Formula & Symmetry & Theory & Result \\
\hline
SrOs4Si4 & P42/nmc, #137 & r2SCAN & magnetic moment 0.00 μB/formula unit \\
U2H2IBr3 & P3m1, #156 & r2SCAN+rVV10 & total magnetic moment 0.00 μB per formula unit \\